DFT results

compound & symmetry & theory & Fe RMS displacement per axis at 0 K [angstrom] & In RMS displacement per axis at 0 K [angstrom] & Al RMS displacement per axis at 0 K [angstrom] & O RMS displacement per axis at 0 K [angstrom] \\
\hline
AlIn₂FeO₆ & #146 & r2SCAN+U & 0.038 & 0.032 & 0.043 & 0.052 \\